DFT results

rocksalt HfN in Fm-3m / SOGGA11 (remark: doubtful) / ΔE (vs. P63/mmc phase) -48.90 meV/atom